Simulation summary

Crystal & Space group & System & lab value & Functional & Result \\
\hline
bismuth tantalate (110) (Pnna) grown on aluminum nitride (10-10) (P63mc), coincidence cell 2 & - & - & - & r2SCAN+rVV10 & work of separation 2.35 J/m²; shortest distance across 1.74 Å; interface dipole 0.104 eV \\
Br3ClCs2Sr & Immm, orthorhombic & - & - & r2SCAN+rVV10 shifted to the HSE06 gap & refractive index at long wavelengths 1.64; electronic permittivity 2.67; refractive index at 589 nm 1.66; birefringence at long wavelengths 0.018; birefringence at 589 nm 0.019; Abbe number 38 \\
3R-WS2 & R3m & - & optical gap = 2.07 eV (3R) & mBEEF & computed band gap 1.2 eV \\
Ca2Ni2Sn & C2/c, monoclinic & - & - & r2SCAN meta-GGA & computed band gap 0.0 eV \\
MgSnAsP & Cc & temperature: 300 & - & Boltzmann equation in r2SCAN & mean lattice thermal conductivity in r2SCAN at 300 K 14.1 W/(m K); lattice thermal conductivity in its worst direction at 300 K by the Boltzmann equation in r2SCAN 12.98 W/(m K); ratio of the best direction's lattice thermal conductivity to the worst's at 300 K by the Boltzmann equation in r2SCAN 1.24; mean width of the phonons, as a share of their frequency, at 300 K by the Boltzmann equation in r2SCAN 0.82 %; share of the lattice thermal conductivity that is tunnelling between modes at 300 K by the Boltzmann equation in r2SCAN 0.54 % \\
Ge3KO9Ta & P-6c2, hexagonal & - & - & r2SCAN meta-GGA & energy above hull 12 meV/atom; cohesive energy 5.49 eV/atom; density 4.47 g/cm³; formation energy with spin-orbit coupling -2.205 eV/atom \\
AsCu2La2O2S & P4mm, tetragonal & - & - & r2SCAN meta-GGA & wavelength (dip in reflectance) 730 nm; reflectance (dip in reflectance) 12 % \\
nickel (111) in contact with monoclinic tungsten trioxide-structured tungsten trioxide (010) & - & - & - & r2SCAN+rVV10 with HSE06 band edges & electron barrier -0.01 eV \\
CrMnRuSb & F-43m, cubic & - & - & r2SCAN meta-GGA & plasma frequency 2.66 eV; rms Fermi velocity 2.29 ×10⁵ m/s; resistivity times mean free path 22.8 ×10⁻¹⁶ Ω m²; spin polarisation of current 48 % \\
AsIMg2 & R-3m, rhombohedral & - & - & HSE06 hybrid DFT & computed band gap 1.2 eV \\
Ag7Ga2Mg3 & I4/mmm, tetragonal & - & - & r2SCAN meta-GGA & shear modulus 26 GPa; Young's modulus 70 GPa \\
NOTi2 & P-62m, hexagonal & (1,1) superlattice & - & rSCAN & density of states within about 0.4 eV of the Fermi level 0.539 states/eV per atom \\